DFT results

LaPtGe$_2$As (space group I4mm, no. 107) was studied in AM05, where its volume of the unit cell (Z = 2) equals 200.2 Å³. Na5CuSb2 (space group R-3m) was studied in PBEsol, where its volume of the unit cell (hexagonal axes) equals 627.4 Å³ and its number of formula units Z equals 3. Sr$_2$Ca$_3$Pt$_2$ (space group C2/m, no. 12) was studied in PBEsol, where its volume of the unit cell (14 atoms) equals 419.9 Å³. NiAs-type CoS was studied in LDA, where its volume of the unit cell equals 46.59 Å³ and its number of atoms in the cell equals 4. BaSr (space group P6$_3$/mmc, no. 194) was studied in r²SCAN, where its volume of the unit cell equals 243.7 Å³ and its number of formula units Z equals 2. cubic CsPbBr$_3$ (space group Pm$\bar{3}$m, no. 221) was studied in PBE, where its volume of the unit cell equals 216.2 Å³ and its number of atoms in the cell equals 5. Within r²SCAN, LaY7 (space group Fm-3m) is found to have a volume of the unit cell of 1089 Å³ and a number of formula units Z of 4. 9R-ZnS (space group R3m, no. 160) was studied in Stillinger-Weber (force field), where its volume of the unit cell (hexagonal axes, Z = 9) equals 355.5 Å³. Within r2SCAN+rVV10, CaMgS$_2$ (space group Fd$\bar{3}$m, no. 227) is found to have a volume of the unit cell of 1284 Å³ and a number of atoms in the cell of 64. Within rigid-ion Morse (force field), Ba$_2$ZrSnO$_6$ (space group P4/mmm, no. 123) is found to have a volume of the unit cell (10 atoms) of 144.1 Å³. WMn2Ga (space group Fm-3m) was studied in PET-OMat-S (machine-learned potential), where its volume of the unit cell (16 atoms) equals 207.6 Å³. LaSeCl (space group P-62m) was studied in PBE, where its volume of the unit cell (Z = 3) equals 243.3 Å³. MnCl$_3$ (space group C2/c, no. 15) was studied in r2SCAN+U+rVV10, where its volume of the unit cell equals 345.4 Å³ and its number of atoms in the cell equals 16. Within PBEsol, KCuSe (space group P6$_3$/mmc, no. 194) is found to have a volume of the unit cell (Z = 2) of 141.9 Å³. Within MACE-MPA-0 (machine-learned potential), NiAs-type AlAs (space group P6$_3$/mmc, no. 194) is found to have a volume of the unit cell of 74.21 Å³ and a number of atoms in the cell of 4. CdSnGeAsP (space group P1, no. 1) was studied in r²SCAN, where its volume of the unit cell (5 atoms) equals 120.7 Å³. Within MACE-MPA-0 (machine-learned potential), TaNb$_2$MoCo$_8$ (space group P$\bar{4}$m2, no. 115) is found to have a volume of the unit cell of 151.2 Å³ and a number of atoms in the cell of 12. Within HSE06, PtRhCu$_{10}$ (space group C2/m, no. 12) is found to have a volume of the unit cell of 297.7 Å³ and a number of atoms in the cell of 24. K$_4$Br$_2$IClF$_4$ (space group Amm2, no. 38) was studied in r2SCAN+SOC, where its volume of the unit cell equals 586.2 Å³ and its number of atoms in the cell equals 24. zinc-blende CuCl (space group F-43m) was studied in r²SCAN, where its volume of the unit cell equals 154.7 Å³ and its number of atoms in the cell equals 8. Pd2Pb2Ge (space group Cmc21) was studied in r²SCAN, where its volume of the unit cell (Z = 4) equals 431.8 Å³. Pd4GaGe (space group Pnma) was studied in r²SCAN, where its volume of the unit cell equals 361.9 Å³, its number of formula units Z equals 4 and its volume per atom equals 15.08 Å³. AgCrZrSe4 (space group Imma) was studied in r²SCAN, where its volume of the unit cell (Z = 4) equals 665.6 Å³ and its volume per atom equals 23.77 Å³. Within PET-MAD-S 1.6 (machine-learned potential), CdZn3SeTeS2 (space group No. 38) is found to have a volume of the unit cell of 382.2 Å³ and a number of formula units Z of 2.